Calculated properties

Within r²SCAN+U, Ag₆NiF₁₂ (silver nickel fluoride) (R3̄) is found to have a states at the Fermi level of 0.36 per eV per atom.
Within r²SCAN+rVV10, Ba3Cd2As4 (C2/m) is found to have a states at the Fermi level of 0.084 per eV per atom.
Ca2LaRh9 (R-3m) was studied in DFT (r2SCAN), where its states at the Fermi level equals 0.94 per eV per atom.
Within DFT (r2SCAN), Nb₂CoB₂ (niobium cobalt boride) (P4/mbm) is found to have a states at the Fermi level of 0.31 per eV per atom.
intermetallic YNi₃Ga₂ (P6/mmm) was studied in DFT (r2SCAN), where its states at the Fermi level equals 0.50 per eV per atom.
NdYbS₃ (neodymium ytterbium sulfide) (Cmcm) was studied in DFT (r2SCAN), where its states at the Fermi level equals 0.16 per eV per atom.
Within DFT (r2SCAN), intermetallic Hf₃Zn₂Al (P4/mmm) is found to have a states at the Fermi level of 0.55 per eV per atom.
Sc₂PdPt₃Si₄ (scandium palladium platinum silicide) (P4̄m2) was studied in DFT (r2SCAN), where its states at the Fermi level equals 0.48 per eV per atom.
intermetallic BaCaMgAu₂ (I4̄m2) was studied in DFT (r2SCAN), where its states at the Fermi level equals 0.64 per eV per atom.
Within DFT (r2SCAN), intermetallic Sc₂HfCo₉ (R3̄m) is found to have a states at the Fermi level of 1.14 per eV per atom.
intermetallic Ba₂Mg₃In₄Al (P4̄m2) was studied in DFT (r2SCAN), where its states at the Fermi level equals 0.39 per eV per atom.
Nb4InSnC2 (P-6m2) was studied in DFT (r2SCAN), where its states at the Fermi level equals 0.45 per eV per atom.
Within DFT (r2SCAN), ScFe₆Ge₆ (scandium iron germanide) (Cmcm) is found to have a states at the Fermi level of 0.38 per eV per atom.
intermetallic Ti₂AuGa (P4/mmm) was studied in DFT (r2SCAN), where its states at the Fermi level equals 0.56 per eV per atom.
Within DFT (r2SCAN), Ce3SiN5 (I4/mcm) is found to have a states at the Fermi level of 0.44 per eV per atom.
Co₄InGe₆ (cobalt indium germanide) (I4̄2m) was studied in DFT (r2SCAN), where its states at the Fermi level equals 0.46 per eV per atom.
ScTiIn (Cmcm) was studied in DFT (r2SCAN), where its states at the Fermi level equals 0.53 per eV per atom.
Within DFT (r2SCAN), Sr₂PdAu₄Ge₃ (strontium palladium gold germanide) (P4̄m2) is found to have a states at the Fermi level of 0.43 per eV per atom.
Within DFT (r2SCAN), intermetallic MnIrPt₆ (C2/m) is found to have a states at the Fermi level of 1.05 per eV per atom.
Within DFT (r2SCAN), Zr₃SiC₂ (P6₃/mmc) is found to have a states at the Fermi level of 0.28 per eV per atom.
Within DFT (r2SCAN), La3Ga2Sn3 (Cmcm) is found to have a states at the Fermi level of 0.32 per eV per atom.
AuAsTe (Ima2) was studied in r²SCAN+rVV10, where its states at the Fermi level equals 0.31 per eV per atom.
intermetallic V₂RhIr (P4/mmm) was studied in DFT (r2SCAN), where its states at the Fermi level equals 0.82 per eV per atom.
intermetallic Zr₃NiRh₂ (Cmmm) was studied in DFT (r2SCAN), where its states at the Fermi level equals 0.97 per eV per atom.
Within DFT (r2SCAN), Y2Pt4InSi3 (P-4m2) is found to have a states at the Fermi level of 0.49 per eV per atom.
Within DFT (r2SCAN), intermetallic NiCu₁₂Au₃ (P4/mmm) is found to have a states at the Fermi level of 0.24 per eV per atom.
Within DFT (r2SCAN), intermetallic Ti₂V₃Mn (R3̄m) is found to have a states at the Fermi level of 1.15 per eV per atom.
intermetallic HfPdAl₂ (P4/mmm) was studied in DFT (r2SCAN), where its states at the Fermi level equals 0.27 per eV per atom.
Ti12Zn3Sb (Pmmm) was studied in DFT (r2SCAN), where its states at the Fermi level equals 0.73 per eV per atom.
manganese mononitride (P6₃/mmc) was studied in DFT (r2SCAN), where its states at the Fermi level equals 0.38 per eV per atom.
Within DFT (r2SCAN), intermetallic Ta₂NbCr (P4/mmm) is found to have a states at the Fermi level of 1.11 per eV per atom.
Within DFT (r2SCAN), intermetallic YScZr₂ (Amm2) is found to have a states at the Fermi level of 0.93 per eV per atom.